Calculated properties

CaTiF6 (#148) | HSE06 hybrid DFT | calculated smallest direct gap 7.29 eV
CsGeBrCl2 (#33) | HSE06 hybrid DFT | calculated smallest direct gap 4.05 eV